DFT results

Calculations on CuCd3Cl8 (space group C2/m) with r2SCAN+U+rVV10 yield a net magnetization of 0.00 μB per atom.
Calculations on Pb4Mg2Se5Te (space group P-3m1) with hybrid DFT (HSE06) yield a calculated energy band gap of 0.80 eV.
With DFT (r2SCAN), we obtain for RhPd3Pt8 (space group No. 1) an average net Bader charge per Rh atom of 0.27 e, an average net Bader charge per Pd atom of 0.13 e and an average net Bader charge per Pt atom of -0.08 e.
Calculations on La3Au4Al7 (space group No. 12) with DFT (r2SCAN) yield an elastic stiffness C46 of -7.1 GPa.
Calculations on Ce on Zn's site in Zn3TeS2 (space group Cc) (site 4a at 0.04 0.24 0.5) with r2SCAN with HSE06 band edges (remark: further charges may be stable) yield a (1+/0) thermodynamic transition level above the valence band edge of 2.44 eV and a (1+/0) thermodynamic transition level below the conduction band edge of 0.14 eV.
With DFT (r2SCAN), we obtain for BaClF5 (space group No. 140) a shear modulus G of 16 GPa and a modulus of elasticity of 43 GPa.
With hybrid DFT (HSE06), we obtain for the N_O-Al_Ga complex in IGZO (InGaZnO4) (space group No. 10) (ordered alloy) (remark: shallow levels aren't counted) a lowest stable net charge of -1 e.
With DFT (PBEsol), we obtain for Ho3Sc2S7 (space group No. 8) an average volume per atom of 20.3 Å³ per atom.